Calculated properties

* K2Zn2Si8O19 (space group C2): r²SCAN highest phonon frequency 1231 cm-1, highest longitudinal phonon frequency at gamma 1231 cm-1, mean phonon frequency 493 cm-1, Debye temperature of the mean phonon frequency 946 K, widest phonon gap 75 cm-1, zero point energy 91.7 meV/atom
* W2AlC (space group P63/mmc): GGA-PBEsol volume 13.1 Å³/atom
* Fe4MnTa5 (space group P4/mmm, no. 123): r²SCAN site moments (Mn) -0.11 μB
* Ga2O3 (space group Pnma), +2.25% uniaxial strain along [100], other dimensions held: HSE06+D3(BJ) calculated smallest direct gap 3.406 eV; vs experimental value: unstrained Ga2O3 (β, C2/m): smallest direct gap 4.9 eV (ARPES)
* PaZr4S8 (space group R-3m): r²SCAN plasma frequency 2.52 eV, rms Fermi velocity 3.76 ×10⁵ m/s, resistivity times mean free path 33.7 ×10⁻¹⁶ Ω m², lowest plasma frequency 0.71 eV, highest plasma frequency 3.05 eV, resistivity times mean free path along best axis 23.6 ×10⁻¹⁶ Ω m²
* CaLaMgAl2Si3O13H (space group P21/m, no. 11): r²SCAN mean on site force constant (Ca) 125 N/m, mean on site force constant (La) 181 N/m, mean on site force constant (Mg) 173 N/m, mean on site force constant (Al) 337 N/m, mean on site force constant (H) 244 N/m, mean on site force constant (Si) 745 N/m
* InAlGa2P3As (space group Cm, no. 8): HSE transverse speed of sound in a polycrystal 3.343 km/s, elastic Debye temperature 393.1 K
* ZrHfCa2N4 (space group P2/m, no. 10): HSE06 + spin-orbit coupling undoped conductivity over relaxation time (best conducting, 900 K) 0.0017 ×10¹⁸ per Ω m s, undoped conductivity over relaxation time (second, 900 K) 0.0017 ×10¹⁸ per Ω m s, undoped conductivity over relaxation time (third, 900 K) 0.0013 ×10¹⁸ per Ω m s
* Cs2CeCd3F12 (space group R-3m): r²SCAN energy above hull 93 meV/atom, cohesive energy 4.03 eV/atom, density 4.20 g/cm³
* hexagonal ZrO (space group P-62m, no. 189), +5.4% shear strain between [0001] and [1-100]: HSE03 calculated band gap 0.00 eV
* PdLuLiSi (space group F-43m, no. 216): r²SCAN energy above hull 54 meV/atom, cohesive energy 4.39 eV/atom, density 8.28 g/cm³
* NaFr2SbCl6 (space group Fm-3m, no. 225): r2SCAN+rVV10 distance to the next valence band 1.20 eV
* SnMnAg2Se4 (space group Pmn21, no. 31), at 300 K: r2SCAN+rVV10 median free path (heat carriers) 5.3 nm, median speed (heat carriers) 1.2 km/s, median lifetime (heat carriers) 4.4 ps
* ordered Sr0.5Ca0.5F2 (space group Cmc21, no. 36): r2SCAN+rVV10 net magnetic moment 0.00 μB/atom
* RhPb2 (space group I4/mcm): r²SCAN elastic constant (C11) 154 GPa, elastic constant (C12) 62.4 GPa, elastic constant (C13) 62.7 GPa, elastic constant (C33) 144 GPa, elastic constant (C44) 23.0 GPa, elastic constant (C66) 41.4 GPa
* Cu4Ca2GeSi3 (space group P-4m2, no. 115): r²SCAN states at the Fermi level 0.34 per eV per atom